Computed values

[a dielectric-dependent hybrid+SOC] KTaO3/La0.5Bi0.5Ga0.75Sc0.25O3 heterostructure on AgNbO3(001): hole barrier from the first layer into the second = -0.743 eV, calculated first layer's gap = 3.83 eV, calculated second layer's gap = 3.96 eV
[a dielectric-dependent hybrid+SOC] β-Al0.25Ga1.75O3/β-In0.25Ga1.75O3 heterostructure on β-In0.25Ga1.75O3(−201) (remark: this method failed a lab check: barrier for holes): hole barrier from the first layer into the second = -0.0708 eV